Computed values

At the TM level, an ultrathin sheet of titanium(IV) selenide (P6₃/mmc) (1-layer-thick film) (remark: doubtful: it includes the strain energy of another functional's geometry) shows a formation energy from the elements of -1.13 eV per atom.